[optB86b-vdW] WC-type ZrTe: cell volume (2 atoms) = 47.78 Å³, volume per atom = 23.89 Å³